{"compound": "Na₄HgP₂", "space_group": "No. 166", "system": "lanthanum-on-mercury substitution", "method": "r2SCAN+rVV10 with HSE06 band edges", "remark": "further charges may be stable", "no. of unpaired e⁻ (charge +1)": 0.00, "no. of unpaired e⁻ (charge 0)": 1}